Calculated properties

cubic Rb2LiGaF6 (Fm-3m, cubic) | r²SCAN | centre of the filled Rb p states: -6.14 eV